La3SbSe3 (Cc) / r2SCAN+rVV10 / net moment 0.00 μB per formula unit
CrNi (P4/mmm) / r2SCAN / net moment 0.19 μB per formula unit
KMnH3 (P63/mmc) / HSE06 / net moment 0.00 μB per formula unit
HMnCl3 (P-1, No. 2) / rVV10 (remark: not the ground state) / net moment 5.0 μB per formula unit